Computed values

At the r²SCAN level, CsHS in R3m, No. 160 shows a cell volume V (hexagonal axes, 9 atoms) of 280.2 Å³ and a volume per atom of 31.13 Å³.
According to r²SCAN, Li3In7 in P63mc has a volume of the conventional unit cell (20 atoms) of 462.2 Å³ and a volume per atom of 23.11 Å³.